Simulation summary

Within DFT-PBEsol, HfRbFrF6 (space group #146) is found to have a unit cell volume (hexagonal axes, 27 atoms) of 634.8 Å³ and a volume per atom of 23.51 Å³. Within rev-vdW-DF2, Ge3C2 (space group I-4m2) is found to have a unit cell volume (20 atoms) of 305.7 Å³. LaIrPt (space group Imma) was studied in MACE-MPA-0 (machine-learned potential), where its unit-cell volume equals 237.8 Å³, its number of formula units Z equals 4 and its volume per atom equals 19.81 Å³. MnCo3Ge2 (space group P-3m1) was studied in DFT-r2SCAN, where its unit cell volume (Z = 1) equals 70.26 Å³. Within DFT-r2SCAN, W2Ni3Si (space group R-3m) is found to have a volume of the unit cell (hexagonal axes) of 216.2 Å³ and a number of atoms in the cell of 18. Within DFT-PBEsol, AlAgCo2 (space group #156) is found to have a volume of the unit cell of 52.30 Å³ and a number of formula units Z of 1. MgAu2Ga (space group Fm-3m) was studied in PET-MAD-S 1.6 (machine-learned potential), where its conventional cell volume equals 272.5 Å³, its number of atoms in the cell equals 16 and its volume per atom equals 17.03 Å³. Within DFT (LDA), Mg3Sc (space group #194) is found to have a volume of the unit cell (Z = 2) of 171.6 Å³. Pt3MgN3F3 (space group #6) was studied in DFT (LDA), where its volume of the unit cell (10 atoms) equals 128.1 Å³ and its volume per atom equals 12.81 Å³. Ta3Ag (space group Pm-3n) was studied in PET-OMat-S (machine-learned potential), where its cell volume equals 144.0 Å³ and its number of formula units Z equals 2. MgNbTi2 (space group #123) was studied in WC, where its unit cell volume equals 72.23 Å³ and its number of atoms in the cell equals 4. Within PET-MAD-S 1.6 (machine-learned potential), B20 CoSi (space group P213) is found to have a unit cell volume of 83.93 Å³, a number of atoms in the cell of 8 and a volume per atom of 10.49 Å³. Ag2CaSiSe4 (space group #23) was studied in DFT-PBEsol, where its cell volume equals 373.3 Å³ and its number of atoms in the cell equals 16. hexagonal close-packed ruthenium metal was studied in GFN1-xTB (tight binding), where its cell volume (2 atoms) equals 28.11 Å³. Ga6Fe2Sc3 (space group #62) was studied in DFT-r2SCAN, where its cell volume equals 711.0 Å³ and its number of formula units Z equals 4. Within PET-OMat-S (machine-learned potential), AlV2 (space group #63) is found to have a unit cell volume (Z = 4) of 168.6 Å³. Within SCAN+rVV10, LaInO3 (lanthanum indate) (space group #167) is found to have a volume of the conventional unit cell (hexagonal axes, Z = 6) of 418.5 Å³. Within r2SCAN+rVV10, Np2AgNa3Te6 (space group #12) is found to have a cell volume V of 739.7 Å³ and a number of atoms in the cell of 24. Within PET-MAD-S 1.6 (machine-learned potential), AuSbS2 (space group #156) is found to have a unit cell volume (4 atoms) of 104.8 Å³. AuBa2As (space group #225) was studied in DFT-r2SCAN, where its volume of the unit cell equals 507.8 Å³ and its number of formula units Z equals 4. Within r2SCAN+rVV10, HfCs2I4Cl2 (space group #139) is found to have a conventional cell volume of 712.1 Å³ and a number of formula units Z of 2. Within DFT-PBEsol, IrMg2H3 (space group #69) is found to have a volume of the conventional unit cell (Z = 8) of 527.5 Å³ and a volume per atom of 10.99 Å³. V2MnB2 (space group P4/mbm) was studied in DFT-r2SCAN, where its cell volume V (Z = 2) equals 92.20 Å³ and its volume per atom equals 9.220 Å³. Within PET-OMAD-S (machine-learned potential), TlIn2RbSe4 (space group #187) is found to have a conventional cell volume of 217.3 Å³, a number of formula units Z of 1 and a volume per atom of 27.16 Å³. Within DFT-r2SCAN, SnGe2O6 (space group #150) is found to have a unit cell volume of 271.6 Å³ and a number of atoms in the cell of 27. Within HISS, TaHf3SiC (space group #39) is found to have a volume of the conventional unit cell of 382.0 Å³ and a number of formula units Z of 4. Within PET-OMat-S (machine-learned potential), InNi9Sb2 (space group #164) is found to have a cell volume of 154.6 Å³ and a number of formula units Z of 1. Bi2GaSnTe6 (space group P21/m) was studied in r2SCAN+rVV10, where its volume of the conventional unit cell (Z = 4) equals 1339 Å³. PdTe4 (space group #53) was studied in r2SCAN+rVV10, where its cell volume V (10 atoms) equals 281.1 Å³ and its volume per atom equals 28.11 Å³. Cs3KH4O4 (space group P1) was studied in DFT-r2SCAN, where its conventional cell volume equals 211.5 Å³, its number of atoms in the cell equals 12 and its volume per atom equals 17.63 Å³. Ag2CuSn (space group Pmm2) was studied in SevenNet-0 (machine-learned potential), where its conventional cell volume (8 atoms) equals 142.7 Å³. tetragonal tungsten disilicide was studied in MACE-MPA-0 (machine-learned potential), where its cell volume V (Z = 2) equals 81.06 Å³ and its volume per atom equals 13.51 Å³.